With HSE06 hybrid DFT, we obtain for In on Hf's site next to Mg on Hf's site in monoclinic HfO2 (P21/c) (remark: the host may rearrange around In_Hf–Mg_Hf(0)) a pairing energy (neutral pair from neutral constituents, isolated defects minus complex) of 0.95 eV.
Calculations on F on O's site next to interstitial H in monoclinic ZrO2 (P21/c) with HSE06 hybrid DFT yield a pairing energy (Fermi level at the host's own trapped hole's level, isolated defects minus complex) of -0.11 eV, a pairing energy (Fermi level in the middle of the gap, isolated defects minus complex) of -0.11 eV, a pairing energy (Fermi level at the conduction band minimum, isolated defects minus complex) of 0.21 eV and a pairing energy (neutral pair from neutral constituents, isolated defects minus complex) of 2.43 eV.